Calculated properties

r²SCAN with HSE06's shift run on non-crystalline Ge9S16Se75 (remark: a learned potential made the glass) finished: n at 1550 nm = 2.473
r²SCAN with HSE06's shift run on non-crystalline Ge46Te54 (remark: a learned potential made the glass) finished: n at 1550 nm = 4.768
r²SCAN with HSE06's shift run on amorphous As31Ge30Se39 (remark: a learned potential made the glass) finished: n at 1550 nm = 3.279
r²SCAN with HSE06's shift run on non-crystalline Ge37Se7Te56 (remark: a learned potential made the glass) finished: n at 1550 nm = 4.340